Simulation summary

When tetragonal ordered GaAs$_{0.75}$Sb$_{0.25}$ (I-42m) is calculated with LDA, the formation enthalpy is -0.26 eV per atom.

We ran r²SCAN on CaPd7Sb (P4/mmm) and found that its formation enthalpy is -0.40 eV per atom.

When orthorhombic LuHf$_{2}$Ru$_{3}$Si$_{3}$ (Ama2) is calculated with r2SCAN+rVV10, the formation enthalpy is -0.97 eV per atom.

We ran AM05 on YAlO3 (Imma) (remark: doubtful: it includes the strain energy of another functional's geometry) and found that its formation enthalpy is -3.27 eV per atom. When YAlO3 (perovskite, Pnma) is measured, the formation enthalpy is -1813.4 kJ/mol (298 K).

When rhombohedral Fe$_{6}$NiSn (R-3m) is calculated with r²SCAN, the formation enthalpy is 0.05 eV per atom.

When NbLi4RbO5 (P-1) is calculated with r²SCAN, the formation enthalpy is -2.41 eV per atom.

We ran r²SCAN on cubic Rh$_{3}$Zn (Pm-3n) and found that its formation enthalpy is 0.06 eV per atom.

We ran r2SCAN+rVV10 on trigonal ScAl$_{3}$C$_{2}$O$_{2}$ (P3m1) and found that its formation enthalpy is -1.65 eV per atom.

When orthorhombic indium sulfide bromide (InSBr) (Pmmn) is calculated with r2SCAN+rVV10, the formation enthalpy is -0.87 eV per atom.

We ran HSE06 on triclinic LuHfO$_{3}$F (P-1) and found that its formation enthalpy is -3.76 eV per atom.

We ran r²SCAN on orthorhombic LiCaGa (Pnma) and found that its formation enthalpy is -0.33 eV per atom.

When tetragonal NaRuSn$_{4}$ (I4/mcm) is calculated with r²SCAN, the formation enthalpy is -0.10 eV per atom.